Simulation summary

| Formula | Symmetry | System | Functional | Remark | Surface energy [J/m²] |
|---|---|---|---|---|---|
| intermetallic MnCo₄Al₅ | P4/mmm | (110) surface | r²SCAN | - | 2.1 |
| Sc₆WO₁₂ (scandium tungsten oxide) | R3̄ | (112̄0) surface, outermost layer Sc, subsurface O, O, Sc and O | r²SCAN | - | 1.3 |
| Ba3Y2O6 | I4/mmm | (101) surface | r²SCAN | - | 0.7 |
| CaAuSb (calcium gold antimonide) | P6₃mc | (112̄0) surface, film thickness 4.6 Å | r²SCAN | doubtful | 0.7 |
| KLiHfO₃ (potassium lithium hafnium oxide) | Cmcm | (110) surface | r²SCAN | - | 0.3 |
| intermetallic Ca₂Pd₂Ag | Immm | (011) surface, outermost layer half a plane of Ag, subsurface Pd | r²SCAN | - | 1.0 |
| CsUVO₆ (cesium uranium vanadium oxide) | P2₁/c | (100) surface, outermost layer Cs, subsurface O | r²SCAN | - | 0.3 |
| MgTiON | P4/mmm | (110) surface | r²SCAN | - | 1.3 |
| MnAl2Si | P63/mmc | (10-11) surface, ending in Al over AlSi | r²SCAN | - | 1.6 |
| ScTi4Co3Pd12 | R3m | (01-12) surface | r²SCAN | - | 1.8 |
| LaNiGe₂ (lanthanum nickel germanide) | Pnma | (001) surface, film thickness 10.5 Å | PET-OMat-S (machine-learned potential) | - | 1.0 |
| TiNb₃O (titanium niobium oxide) | P4/nmm | (001) surface | PBEsol | - | 1.1 |
| ZnC₂O₄ | P2₁/c | (010) surface, outermost layer 2 O, subsurface C | r²SCAN | - | 0.2 |
| intermetallic RuIrSn₈ | C222 | (131) surface | r²SCAN | - | 0.8 |
| CaLaAsSe | R3m | (112̄0) surface, film thickness 8.6 Å | PBEsol | - | 1.0 |
| Sm₈Sb₃O₈ | C2/m | (401) surface | r²SCAN | - | 0.9 |
| Re2PS4I2 | P-1 | (001) surface | r²SCAN+rVV10 | - | 0.1 |
| Pd₉ZnSb₂ (palladium zinc antimonide) | P4/mmm | (112) surface | r²SCAN | - | 1.3 |
| intermetallic AuAg₄ | R3̄m | (101̄1) surface, film thickness 4.9 Å | HSE06 | doubtful: it includes the strain energy of another functional's geometry | 0.9 |
| YSc3C3 | R3c | (11-20) surface | r²SCAN | may be polar | 1.8 |
| Na₆Zn(SO₄)₄·2H₂O | P1̄ | (010) surface | r²SCAN+rVV10 | - | 0.4 |
| NaBeAlTe3 | Cc | (111) surface | r²SCAN+rVV10 | - | 0.4 |
| YCuP (yttrium copper phosphide) | P6̄m2 | (112̄0) surface, film thickness 9.7 Å | r²SCAN | - | 1.6 |
| Y₂AlSi₂ (yttrium aluminum silicide) | Immm | (001) surface, outermost layer Y, subsurface AlSi₂ | r²SCAN | - | 1.9 |